Calculated properties

DFT-r2SCAN predicts that YZnAl [P63/mmc] has a bulk modulus of 72 GPa.